* ZrNbMo (Imma): DFT-r2SCAN formation energy from the elements -0.07 eV per atom
* WRuPtNi (No. 119): DFT-HSE06 DOS near E_F (about ±0.2 eV) 0.491 states/eV per atom, average band velocity magnitude at E_F 4.913 10⁵ m/s
* CdGaAsS (No. 160): DFT-HSE06 calculated E_g^dir 1.47 eV
* paramontroseite vanadium(IV) oxide: r2SCAN+U (remark: In frozen waves, with the same functional and other k-points, the mode nearest to the one at 193i cm⁻¹ lies at 177i, so that frequency is doubtful; In frozen waves, with the same functional and other k-points, the mode nearest to the one at 264 cm⁻¹ lies at 250, so that frequency is doubtful) per cent change in a-axis length for a unit-cell volume change of 1 per cent 0.46, percentage b-axis strain at 1% volumetric strain 0.15, percentage change in lattice constant c for a volume change of 1% 0.38
* B1 magnesium monoxide, Co-on-Mg substitution (Co_Mg): r2SCAN with HSE06 band edges (+1/+2) defect level above the top of the valence band 0.82 eV, (+1/+2) defect level below the bottom of the conduction band 5.72 eV, (0/+1) defect level above the top of the valence band 2.41 eV, (0/+1) defect level below the bottom of the conduction band 4.13 eV, (-1/0) defect level above the top of the valence band 4.91 eV, (-1/0) defect level below the bottom of the conduction band 1.63 eV
* hafnium zirconate (No. 2): DFT-r2SCAN mean linear expansion coefficient α at 1000 K 7.6 ppm/K, mean linear expansion coefficient α at 1300 K 7.7 ppm/K
* CrPt₈Zn₂ (No. 12): DFT-r2SCAN Cr spin moment magnitude (with SOC) 3.14 μB
* Cs₃Fe₂S₄ (No. 62), 300 K: r2SCAN+rVV10 median v_g (heat carriers, highest-κ direction) 1.2 km s⁻¹, median lifetime of heat-carrying phonons along the direction of highest thermal conductivity 1.6 ps
* Ga4Al2P3As3 (Pm), +1.2% uniaxial strain along [100]: GFN1-xTB (tight binding) mean atomic volume 22.7 Å3/atom
* Y₃MoC₃ (No. 63), La-on-Y substitution (La_Y) (site 1 of 2), dopant: La, 16.7%: DFT-r2SCAN a-axis length 8.920 Å, cell length b 10.59 Å, c lattice constant 5.243 Å, average nearest-neighbor distance at the 5-coordinate dopant site 2.640 Å, relative change in volume per atom 2.992 %
* BaMn₂Bi₂ (No. 139): r2SCAN+rVV10 shortest Mn–Bi bond length 2.83 Å, shortest Ba–Bi bond length 3.71 Å
* Au₂CuSbSe₄ (No. 121), at 1 gigapascals: AM05 calculated band gap 0.00 eV
* BaCu₂O₃ (No. 65): DFT-r2SCAN mean atomic volume 14.9 Å3/atom
* La₈Rh₂C (No. 12): DFT-r2SCAN formation energy from the elements -0.35 eV per atom
* KNd2NbO6 (C2/m): DFT-HSE06 (remark: 4f levels left out) calculated band gap 5.14 eV
* perovskite TbVO₃ (No. 62): r2SCAN+U Tb root mean square displacement (1D RMSD) at 298 K 0.064 Å, V root mean square displacement (1D RMSD) at 298 K 0.056 Å, O root mean square displacement (1D RMSD) at 298 K 0.072 Å